{"formula": "CaYPd2", "sg": "P4/mmm", "xc": "r2SCAN meta-GGA", "energy above hull [meV/atom]": 0.0, "cohesive energy [eV/atom]": 4.41, "states at Fermi level [per eV per atom]": 0.49, "unenhanced Sommerfeld coefficient [mJ/(mol K²)]": 4.64, "density [g/cm³]": 6.55}